DFT results

Ga4NP2Sb (space group R3m) (on the lattice of Ga4NP2As) was studied in LDA, where its density of states within about 0.2 eV of the Fermi level equals 0.150 states/eV per atom.